Calculated properties

Formula & Space group & System & Functional & Density of states within about 0.4 eV of the Fermi level [states/eV per atom] \\
\hline
Nb14WZn & P4/mmm, no. 123 & neutral point defect V_Nb (site 3 of 5), periodic cell with 32 atoms & HISS & 0.808 \\